Simulation summary

InPdZrSc (space group P4mm) by r²SCAN => mean Bader basin volume (Sc) 11.7 Å³, mean Bader basin volume (Zr) 17.1 Å³, mean Bader basin volume (Pd) 24.0 Å³, mean Bader basin volume (In) 27.9 Å³
La4Rh2Cu (space group Cm) by r²SCAN => mean Bader basin volume (La) 26.9 Å³, mean Bader basin volume (Rh) 29.0 Å³, mean Bader basin volume (Cu) 27.1 Å³